Calculated properties

| Formula | Space group | Theory | Remark | Result |
|---|---|---|---|---|
| Ca3LaCr2Ti2O12 | P1 | r²SCAN+U | - | net moment per formula unit 0.00 μB |
| KTaS4 | P1 | HSE | - | magnetic moment 0.00 μB per formula unit |
| LiAuAl | P-6m2 | r²SCAN | - | total spin moment per formula unit 0.00 μB |
| Zr3Mn2Rh8Ga4Sn | P3m1 | r²SCAN | - | total magnetic moment 0.14 μB/formula unit |
| Sr2HfS4 | I-42d | r²SCAN+rVV10 | - | net moment 0.00 μB/formula unit |
| Li2CrSiO5 | Pmn21 | r²SCAN | another spin order may be lower | magnetic moment 2.00 μB/formula unit |
| SrHgS2 | R-3m | HSE | - | magnetic moment 0.00 μB/formula unit |
| BaSr2TeO6 | R3 | HSEsol | - | net moment 0.00 μB/formula unit |
| Sn7SiO16 | R-3 | r²SCANh | - | magnetic moment per formula unit 0.00 μB |
| CaPt4In6 | I-42m | r²SCAN | - | net moment per formula unit 0.00 μB |
| LiEuB3S6 | Cc | PBE+U | - | net magnetisation 7.00 μB per formula unit |
| KTiOSe | Pmm2 | SCAN | another spin order may be lower | total magnetic moment 1.0 μB/formula unit |
| NiAu | C2/m | GGA-PBEsol | - | total spin moment 0.34 μB per formula unit |
| CaMg24Zn3Ni4O32 | I4/mmm | r²SCAN+U | - | net magnetisation 0.00 μB per formula unit |
| Sr2Ir3O8 | C2/m | r²SCAN | - | magnetic moment per formula unit 0.00 μB |
| Sr3ZnGa | Cmcm | r²SCAN+rVV10 | - | net magnetic moment 0.00 μB/formula unit |